DFT results

## MgMoF6 in R-3
r2SCAN+U results
remark: the magnetic order is undecided
total magnetic moment: 2.0 μB/formula unit

## MnCuAu2 in Pmmn, No. 59
DFT-r2SCAN results
total magnetic moment: 4.4 μB/formula unit

## ThNiAl in P-62m, No. 189
DFT-r2SCAN results
total magnetic moment: 0.00 μB/formula unit

## LuSc3Mo4C8 in P-3m1, No. 164
DFT-r2SCAN results
total magnetic moment: 0.00 μB/formula unit

## RaAuH2 in Cmcm, No. 63
DFT-r2SCAN results
total magnetic moment: 0.00 μB/formula unit

## barium tungstate (BaWO4) in I41/amd, No. 141
DFT-r2SCAN results
total magnetic moment: 0.00 μB/formula unit

## YPtGaO5 in Pbam
r2SCAN+U results
total magnetic moment: 0.00 μB/formula unit

## Nb2CoRu5B2 in P4/mbm
DFT-r2SCAN results
total magnetic moment: 3.55 μB/formula unit

## BaSrB4C4 in P4/m
DFT-r2SCAN results
total magnetic moment: 0.00 μB/formula unit

## manganese molybdate (MnMoO4) in P-1, No. 2
r2SCAN+U results
total magnetic moment: 0.00 μB/formula unit

## LaYScAlO6 in P42/n, No. 86
DFT-r2SCAN results
total magnetic moment: 0.00 μB/formula unit

## BiCrBr6 in C2, No. 5
DFT (LDA) results
total magnetic moment: 3.00 μB/formula unit

## U4ReOsAl6 in P-3m1, No. 164
mBEEF results
remark: another spin order may be lower
total magnetic moment: 10.43 μB/formula unit

## YbFe2Ge2 in I4/mmm
DFT-r2SCAN results
remark: 4f moments left out
total magnetic moment: 3.98 μB/formula unit

## BeP in P42/mnm, No. 136
r2SCAN+rVV10 results
total magnetic moment: 0.00 μB/formula unit

## CdZnCl4 in Cmcm
r2SCAN+rVV10 results
total magnetic moment: 0.00 μB/formula unit

## Bi2B6O9S3 in P-1, No. 2
r2SCAN+rVV10 results
total magnetic moment: 0.00 μB/formula unit

## TlCrF4 in P4/mmm, No. 123
DFT-r2SCAN results
total magnetic moment: 0.00 μB/formula unit

## YNi3P2 in P6/mmm, No. 191
DFT-r2SCAN results
total magnetic moment: 0.00 μB/formula unit

## Ce4Pd12Sn25 in Im-3, No. 204
DFT-r2SCAN results
total magnetic moment: 0.00 μB/formula unit

## MgCuF4 in Cmmm, No. 65
DFT-PBE results
remark: other calculations of this phase find no net moment
total magnetic moment: 1.00 μB/formula unit

## antiperovskite Co3CuN
DFT (LDA) results
total magnetic moment: 2.29 μB/formula unit

## Cs5ThSe4 in C2/m, No. 12
r2SCAN+rVV10 results
total magnetic moment: 0.78 μB/formula unit

## KScTe2 in R-3m, No. 166
DFT-HSE06 results
total magnetic moment: 0.00 μB/formula unit